Formula  Symmetry  Functional  Wave-like tunneling fraction of the lattice thermal conductivity at 300 K calculated with r2SCAN [%]  Lattice thermal conductivity anisotropy ratio κ_max/κ_min at 300 K (BTE, r2SCAN)  Lowest directional κ_L at 300 K (r2SCAN, phonon BTE) [W/(m K)]  r2SCAN average phonon linewidth-to-frequency ratio at 300 K [%]  Isotropic average of the lattice thermal conductivity tensor at 300 K (Boltzmann transport, r2SCAN meta-GGA) [W/(m K)]  expt.
CaSiO₃  C2/c  Boltzmann equation in r2SCAN  17.4  2.19  2.58  2.6  3.78  CaSiO3 (wollastonite, P-1): thermal conductivity = 4.03 W/(m K) (polycrystal, 298 K, mineral aggregate, average over orientations)